Calculated properties

According to r2SCAN meta-GGA, Co$_{2}$AlGe (P4/mmm, no. 123) has a density of states within about 0.4 eV of the Fermi level of 0.475 states/eV per atom.
According to HSE12, Cr$_{2}$NiCu (P4/mmm, no. 123) (with the lattice vectors of Cr$_{2}$PtCu) has a density of states within about 0.4 eV of the Fermi level of 0.446 states/eV per atom and a largest spin moment on one atom of 3.926 μB.
According to OFR2, Cu on the Ni site in VNiP (P$\bar{6}$2m, no. 189) (1 out of 9) (remark: doubtful: the average over energy may be far from the value at the Fermi level itself, and can even change the other way) has a density of states within about 0.4 eV of the Fermi level of 0.900 states/eV per atom.
According to HSE12s, monoclinic Ti6TaMoGe4 (C2/m) has a density of states within about 0.4 eV of the Fermi level of 0.588 states/eV per atom.
According to DFT (PBEsol), W on the Nb site (next to 2 Hf, 10 Nb and 2 Ti) in HfTiNb$_{6}$ (Cmmm, no. 65) (1 out of 24) has a density of states within about 0.4 eV of the Fermi level of 1.467 states/eV per atom.
According to r²SCAN+SOC, Fe2Ni10AsP (I4/mmm) has a density of states within about 0.4 eV of the Fermi level of 0.487 states/eV per atom, a largest spin moment on one atom of 3.336 μB and a largest orbital moment on one atom, in size of 0.046 μB.
According to r2SCAN meta-GGA, Hf3Co2Ga4 (P-6) has a density of states within about 0.4 eV of the Fermi level of 0.467 states/eV per atom.
According to r2SCAN meta-GGA, As on the S site in Ti$_{4}$C$_{2}$SSe (P$\bar{6}$m2, no. 187) (1 out of 4) has a density of states within about 0.4 eV of the Fermi level of 0.304 states/eV per atom.